DFT results

Calculations on Al5NAs4 (R3m, #160) with r2SCAN meta-GGA (remark: doubtful: the gap is so narrow that the bands may be inverted) yield a directionally averaged hole effective mass (harmonic mean) of 0.259 m₀. With r2SCAN+rVV10, we obtain for the cubic Mo3Ga(100)/orthorhombic GeS(001) interface (remark: this method failed a lab check: work of separation) an ideal work of separation of 2.51 J m-2. Calculations on Ti interstitial migration in lanthanum aluminate (R-3c, #167) (rhombohedral, +2 charge state) with HSE06 hybrid DFT (remark: At the highest saddle the closed shell isn't the lowest electronic state; If the spin changes on the way, to 2 unpaired electrons, the barrier in r2SCAN could be as low as 0.64 eV; If the spin changes on the way, to 2 unpaired electrons, the barrier in HSE06 could be as low as 0.59 eV) yield a migration energy along [1 2 -1] of 1.14 eV. Calculations on Sr2ZnP2 (Ibam, #72) (T = 300 K) with r2SCAN+rVV10 yield a κ_lat (a axis) of 3.0 W m-1 K-1, a b-direction phonon thermal conductivity kph of 2.6 W m-1 K-1 and a lattice thermal conductivity along [001] of 3.1 W m-1 K-1.